First-principles data

Na2Au3In in R-3m | DFT (PBE) | unit cell volume (hexagonal axes, Z = 3): 396.0 Å³
PdAgNiIn in P3m1 | DFT (PBE) | unit cell volume (4 atoms): 66.63 Å³
LaNi2Si2 in I4/mmm, #139 | PW91 | volume of the conventional unit cell (Z = 2): 164.8 Å³ | volume per atom: 16.48 Å³
Nb4VSn2 in R-3m, #166 | DFT (PBEsol) | unit cell volume (hexagonal axes): 376.6 Å³ | number of formula units Z: 3 | volume per atom: 17.93 Å³
MnPtS4 in C2/m, #12 | r2SCAN+rVV10 | cell volume: 225.5 Å³ | number of formula units Z: 2
Li2LaGa in Fm-3m, #225 | RPBE+D3 | volume of the conventional unit cell (Z = 4): 336.8 Å³
TiNb3CN3 in Pm-3m, #221 | SevenNet-l3i5 (machine-learned potential) | cell volume: 86.38 Å³ | number of formula units Z: 1 | volume per atom: 10.80 Å³
BaAu2GeS2Se2 in P21212 | DFT (r2SCAN) | unit cell volume (16 atoms): 430.2 Å³